Simulation summary

formula & symmetry & system & lab value & theory & result \\
\hline
C10H12CdN4O4 & No. 2 & - & - & r²SCAN+rVV10 & isochoric heat capacity C_V at T = 50 K 78 J/(mol K); isochoric heat capacity C_V at T = 100 K 152 J/(mol K); isochoric heat capacity C_V at T = 200 K 236 J/(mol K); isochoric heat capacity C_V at T = 298 K 307 J/(mol K); isochoric heat capacity C_V at T = 600 K 490 J/(mol K); isochoric heat capacity C_V at T = 1000 K 611 J/(mol K) \\
AgC2N2H4S & P-1 & - & - & r²SCAN+rVV10 & isochoric heat capacity C_V at T = 50 K 42 J/(mol K); isochoric heat capacity C_V at T = 100 K 72 J/(mol K); isochoric heat capacity C_V at T = 200 K 102 J/(mol K); isochoric heat capacity C_V at T = 298 K 123 J/(mol K); isochoric heat capacity C_V at T = 600 K 168 J/(mol K); isochoric heat capacity C_V at T = 1000 K 200 J/(mol K) \\
Sr3Fe3SbSi2O14 & P321 & - & - & r²SCAN+U & isochoric heat capacity C_V at T = 50 K 85 J/(mol K); isochoric heat capacity C_V at T = 100 K 196 J/(mol K); isochoric heat capacity C_V at T = 200 K 336 J/(mol K); isochoric heat capacity C_V at T = 298 K 421 J/(mol K); isochoric heat capacity C_V at T = 600 K 520 J/(mol K); isochoric heat capacity C_V at T = 1000 K 552 J/(mol K) \\
CoIn2 & Fddd & - & - & PBEsol+DMFT & Sommerfeld coefficient 8.787 mJ/(mol K²) \\
Cu2CdSnTe3Se & No. 8 & - & - & r²SCAN+rVV10 & isochoric heat capacity C_V at T = 50 K 90.4 J/(mol K); isochoric heat capacity C_V at T = 100 K 152.8 J/(mol K); isochoric heat capacity C_V at T = 200 K 185.6 J/(mol K); isochoric heat capacity C_V at T = 298 K 192.8 J/(mol K); isochoric heat capacity C_V at T = 600 K 197.6 J/(mol K); isochoric heat capacity C_V at T = 1000 K 199.2 J/(mol K) \\
VZnGa & No. 194 & under 3 GPa & - & PBEsol+DMFT & Sommerfeld coefficient 26.595 mJ/(mol K²) \\
Ir8As8Te3Se5 & R3 & - & - & r²SCAN+rVV10, harmonic & upper-to-lower edge frequency ratio of the lowest phonon band gap (r2SCAN, 1 if no gap) 1; zero-point vibrational energy (ZPVE) from the r2SCAN meta-GGA 35.9 meV/atom; r²SCAN-calculated S_vib at 298 K 701 J/(mol K) \\
Y2Rh3Ga5 & No. 72 & - & - & r²SCAN & distance to the convex hull 0.0 meV/atom; atomization energy per atom 4.75 eV atom⁻¹; DOS at E_F 0.37 per eV per atom; bare electronic specific heat coefficient γ 8.8 mJ/(mol K²); D_calc 7.87 g/cm^3 \\
Cs3Bi4 & No. 71 & - & - & r²SCAN, harmonic, at constant volume & constant-volume heat capacity at 298 K (r2SCAN, harmonic approximation) 173.6 J/(mol K) \\
Zr2Ti2N3 & C2/m & - & - & r²SCAN & distance to the convex hull 0.0 meV/atom; atomization energy per atom 6.78 eV atom⁻¹; DOS at E_F 0.47 per eV per atom; bare electronic specific heat coefficient γ 7.70 mJ/(mol K²); D_calc 6.17 g/cm^3 \\
CaZn6Ge2 & No. 123 & - & - & r²SCAN & distance to the convex hull 73 meV/atom; atomization energy per atom 2.25 eV atom⁻¹; DOS at E_F 0.21 per eV per atom; bare electronic specific heat coefficient γ 4.50 mJ/(mol K²); D_calc 6.29 g/cm^3 \\
CoNi3Rh3 & No. 176 & - & - & r²SCAN & distance to the convex hull 28 meV/atom; atomization energy per atom 4.98 eV atom⁻¹; DOS at E_F 0.92 per eV per atom; bare electronic specific heat coefficient γ 15.19 mJ/(mol K²); D_calc 10.53 g/cm^3 \\
Ta2NiPt & P4mm & - & - & r²SCAN & distance to the convex hull 24 meV/atom; atomization energy per atom 7.04 eV atom⁻¹; DOS at E_F 0.43 per eV per atom; bare electronic specific heat coefficient γ 4.08 mJ/(mol K²); D_calc 16.49 g/cm^3; formation energy per atom including spin-orbit coupling -0.475 eV atom⁻¹ \\
CuNiF4 & P21/c & - & - & r²SCAN+U & lattice vibrational entropy at 50 K 7.8 J/(mol K); lattice vibrational entropy at 100 K 34.2 J/(mol K); lattice vibrational entropy at 200 K 91.8 J/(mol K); lattice vibrational entropy at 298 K 138.6 J/(mol K); lattice vibrational entropy at 600 K 234.0 J/(mol K); lattice vibrational entropy at 1000 K 308.4 J/(mol K) \\
ReO3Cl & No. 14 & - & - & r²SCAN+rVV10 & lattice vibrational entropy at 50 K 26.0 J/(mol K); lattice vibrational entropy at 100 K 57.5 J/(mol K); lattice vibrational entropy at 200 K 106.0 J/(mol K); lattice vibrational entropy at 298 K 141.0 J/(mol K); lattice vibrational entropy at 600 K 214.0 J/(mol K); lattice vibrational entropy at 1000 K 273.5 J/(mol K) \\
dimanganese boride (Mn2B) & No. 140 & (001) biaxial strain, ε = -1.5% & unstrained Mn2B (phase not stated): Sommerfeld coefficient = 13.761 mJ/(mol K²) & PBEsol+DMFT & Sommerfeld coefficient 7.512 mJ/(mol K²) \\
Mg3RhGa3 & C2/m & - & - & r²SCAN & distance to the convex hull 55 meV/atom; atomization energy per atom 3.06 eV atom⁻¹; DOS at E_F 0.34 per eV per atom; bare electronic specific heat coefficient γ 5.60 mJ/(mol K²); D_calc 5.01 g/cm^3 \\
VWSe2S2 & No. 187 & - & - & r²SCAN+rVV10 & isochoric heat capacity C_V at T = 50 K 25.8 J/(mol K); isochoric heat capacity C_V at T = 100 K 67.8 J/(mol K); isochoric heat capacity C_V at T = 200 K 115.2 J/(mol K); isochoric heat capacity C_V at T = 298 K 132.0 J/(mol K); isochoric heat capacity C_V at T = 600 K 144.6 J/(mol K); isochoric heat capacity C_V at T = 1000 K 148.2 J/(mol K) \\
NiAs-type TiSb & P63/mmc & - & - & r²SCAN & heat capacity C_p at 300 K 48.6 J/(mol K); gravimetric heat capacity (T = 300 K) 0.287 J g⁻¹ K⁻¹; electronic heat capacity 1.0 J/(mol K) \\
CaZn2Ga2 & No. 139 & - & - & r²SCAN & distance to the convex hull 0.0 meV/atom; atomization energy per atom 2.55 eV atom⁻¹; DOS at E_F 0.31 per eV per atom; bare electronic specific heat coefficient γ 3.65 mJ/(mol K²); D_calc 5.48 g/cm^3 \\
ScRuGa5 & No. 123 & - & - & r²SCAN & distance to the convex hull 14 meV/atom; atomization energy per atom 3.98 eV atom⁻¹; DOS at E_F 0.33 per eV per atom; bare electronic specific heat coefficient γ 5.53 mJ/(mol K²); D_calc 6.96 g/cm^3 \\
SrHfZr2N4 & No. 160 & - & - & r²SCAN & distance to the convex hull 19 meV/atom; atomization energy per atom 6.60 eV atom⁻¹; DOS at E_F 0.21 per eV per atom; bare electronic specific heat coefficient γ 3.92 mJ/(mol K²); D_calc 8.00 g/cm^3; formation energy per atom including spin-orbit coupling -1.764 eV atom⁻¹ \\
LaAlSn2 & No. 123 & - & - & r²SCAN & distance to the convex hull 77 meV/atom; atomization energy per atom 3.98 eV atom⁻¹; DOS at E_F 0.43 per eV per atom; bare electronic specific heat coefficient γ 4.08 mJ/(mol K²); D_calc 6.49 g/cm^3; formation energy per atom including spin-orbit coupling -0.470 eV atom⁻¹ \\
TiAu2Ag6 & No. 12 & - & - & PBEsol+DMFT & Sommerfeld coefficient 12.978 mJ/(mol K²) \\
La6CoPtAu2 & No. 14 & - & - & r²SCAN & distance to the convex hull 62 meV/atom; atomization energy per atom 4.68 eV atom⁻¹; DOS at E_F 1.05 per eV per atom; bare electronic specific heat coefficient γ 24.7 mJ/(mol K²); D_calc 8.10 g/cm^3; formation energy per atom including spin-orbit coupling -0.605 eV atom⁻¹ \\
MnCoB & No. 62 & - & - & r²SCAN & distance to the convex hull 56 meV/atom; atomization energy per atom 5.04 eV atom⁻¹; DOS at E_F 0.48 per eV per atom; bare electronic specific heat coefficient γ 3.39 mJ/(mol K²); D_calc 7.24 g/cm^3 \\
V3NP & No. 140 & - & - & PBEsol+DMFT & Sommerfeld coefficient 18.225 mJ/(mol K²) \\
CuAgGa2Se4 & No. 82 & - & - & PET-OMAD-S (machine-learned potential) & isotropically averaged linear thermal expansion coefficient (TEC) at 300 K 6.454 ×10⁻⁶ K⁻¹; Grüneisen parameter at 300 K 0.695; constant-pressure heat capacity (Cp) at 300 K 190.88 J/(mol K); entropy (298.15 K) 313.28 J/(mol K) \\
chromium monogermanide (CrGe) & No. 198 & (001) biaxial strain, ε = +1.5% & - & PBEsol+DMFT & Sommerfeld coefficient 22.88 mJ/(mol K²) \\
Sc5Co2Al4 & Pbam & - & - & r²SCAN & distance to the convex hull 10 meV/atom; atomization energy per atom 4.46 eV atom⁻¹; DOS at E_F 0.46 per eV per atom; bare electronic specific heat coefficient γ 11.9 mJ/(mol K²); D_calc 3.83 g/cm^3 \\
AgAlSeS & No. 9 & - & - & r²SCAN & isochoric heat capacity C_V at T = 50 K 33.2 J/(mol K); isochoric heat capacity C_V at T = 100 K 57.2 J/(mol K); isochoric heat capacity C_V at T = 200 K 81.2 J/(mol K); isochoric heat capacity C_V at T = 298 K 90.0 J/(mol K); isochoric heat capacity C_V at T = 600 K 97.2 J/(mol K); isochoric heat capacity C_V at T = 1000 K 98.8 J/(mol K) \\
strontium phosphide (Sr3P2) & No. 122 & - & - & r²SCAN+rVV10 & isochoric heat capacity C_V at T = 50 K 45.0 J/(mol K); isochoric heat capacity C_V at T = 100 K 86.5 J/(mol K); isochoric heat capacity C_V at T = 200 K 112.5 J/(mol K); isochoric heat capacity C_V at T = 298 K 119.0 J/(mol K); isochoric heat capacity C_V at T = 600 K 123.0 J/(mol K); isochoric heat capacity C_V at T = 1000 K 124.0 J/(mol K) \\